Computed values

r²SCAN predicts that Ca3LaIr2 in C2/m has an elastic constant C11 of 59.6 GPa, an elastic constant C12 of 44.1 GPa, an elastic constant C13 of 35.0 GPa, an elastic constant C22 of 80.9 GPa, an elastic constant C23 of 43.2 GPa and an elastic constant C33 of 76.5 GPa.

r²SCAN gives thallium platinum sulfide (Tl2Pt5S6) in P21/c, #14 an elastic constant C11 of 123 GPa, an elastic constant C12 of 50.9 GPa, an elastic constant C13 of 67.5 GPa, an elastic constant C22 of 131 GPa, an elastic constant C23 of 44.7 GPa and an elastic constant C33 of 86.5 GPa.

r²SCAN gives intermetallic TaNi6Ga in P4/mmm, #123 an elastic constant C11 of 326 GPa, an elastic constant C12 of 171 GPa, an elastic constant C13 of 176 GPa, an elastic constant C33 of 306 GPa, an elastic constant C44 of 141 GPa and an elastic constant C66 of 137 GPa.

r²SCAN predicts that LiFeAs in P4/nmm has an elastic constant C11 of 108 GPa, an elastic constant C12 of 19.3 GPa, an elastic constant C13 of 27.3 GPa, an elastic constant C33 of 95.2 GPa, an elastic constant C44 of 28.1 GPa and an elastic constant C66 of 49.3 GPa.